DFT results

## TiLaRbSe4 (space group P21/m)
r2SCAN+rVV10 shifted to the HSE06 gap results
theoretical E_onset − E_g: 0.20 eV
photon energy hν at the 10 per micron onset of direct absorption: 2.97 eV
α at 589 nm (direct transitions only): 0.00 per μm
η_max of an ideal 0.5 μm thick solar cell (direct transitions only): 8.0 %